Q: What does DFT-PBEsol give for EuPtAs2 in Cmcm (remark: another spin order may be lower)?
A: The magnetic moment is 6.79 μB per formula unit.

Q: What does DFT (r2SCAN) give for Ag4FeF7 (silver iron fluoride) in #216?
A: The magnetic moment is 0.00 μB/formula unit.

Task: estimate the DFT (r2SCAN) result for intermetallic CoNi4Fe3 in #35 (remark: another spin order may be lower).
Answer: magnetic moment 12.82 μB/formula unit

Q: What does DFT (r2SCAN) give for intermetallic VIr2 in #141?
A: The total magnetic moment per formula unit is 0.40 μB.

Q: What does DFT (r2SCAN) give for C20H14MnO10 in P-1?
A: The magnetic moment per formula unit is 5.00 μB.

Q: What does DFT (r2SCAN) give for Ni4Cu3Si in I4/mmm?
A: The net moment is 0.00 μB/formula unit.

Task: estimate the r2SCAN+rVV10 result for CoCl2 in P-3m1 (remark: other calculations of this phase find no net moment).
Answer: M_tot per f.u. 3.0 Bohr magnetons

Q: What does DFT (r2SCAN) give for Co2NbWO8 (cobalt niobium tungsten oxide) in #12?
A: The net magnetic moment is 0.08 μB/formula unit.

Task: estimate the DFT-PBE result for RuFe5Pt2 in Cmmm (remark: another spin order may be lower).
Answer: total spin moment 13.18 μB per formula unit

Q: What does DFT (r2SCAN) give for Ra3TeO6 in #14?
A: The total spin moment is 0.00 μB/formula unit.

Q: What does DFT-PBE give for AgAsSe2 in #166?
A: The net magnetic moment is 0.00 μB/formula unit.

Q: What does r2SCAN+U+rVV10 give for CrNbO5 in P21 (remark: the magnetic order is undecided)?
A: The magnetic moment is 1.00 μB per formula unit.

Task: estimate the r2SCAN+rVV10 result for alpha-ZrNBr.
Answer: total magnetic moment 0.00 μB/formula unit

Q: What does HSE12 give for NiAl2S4 (nickel aluminum sulfide) in #12?
A: The net magnetic moment is 0.00 μB/formula unit.

Task: estimate the r2SCAN+rVV10 result for RbLu2F7 (rubidium lutetium fluoride) in #59.
Answer: net moment 0.00 μB/formula unit

Task: estimate the DFT (r2SCAN) result for Ba3Mn4Pb2Bi2 in I4/mmm.
Answer: total spin moment 0.00 μB/formula unit